First-principles data

ITe4V (space group P-1, No. 2) by HSE06 -> calculated electronic band gap 0.8 eV
HgTe (mercuric telluride) (space group P3221, No. 154) by PBE0 -> calculated electronic band gap 1.8 eV [measured: HgTe (zincblende, F-43m): band gap = 0.0 eV (298 K, zero-gap, direct)]
Be2(BO3)Cl (space group R-3c) by HSE06 -> calculated electronic band gap 7.4 eV
CoNaS2 (space group R-3m, No. 166) by HSE06 -> calculated electronic band gap 2.0 eV
NbSi4W (space group Cmmm, No. 65) by LDA (VWN) -> calculated electronic band gap 0.0 eV
CsLiF2 (space group C2/c) by TASK -> calculated electronic band gap 9.8 eV
Ag3Br4Li (space group Pm-3m, No. 221) by HSE06 -> calculated electronic band gap 2.1 eV
KAgTe2 (space group P4/mbm) by r2SCAN -> calculated electronic band gap 0.4 eV
3R-molybdenum(IV) sulfide (space group R3m, No. 160), nanosheet, 2-layer-thick film by PBE+D3(BJ) -> calculated electronic band gap 1.2 eV
ordered Ta0.5Nb0.5N (space group P4/mmm, No. 123) by LDA -> calculated electronic band gap 0.0 eV
ordered TiS1.75Se0.25 (space group R3m, No. 160) by PBEsol -> calculated electronic band gap 0.0 eV
Np2O2Sb (space group I4/mmm, No. 139) by PBE -> calculated electronic band gap 0.0 eV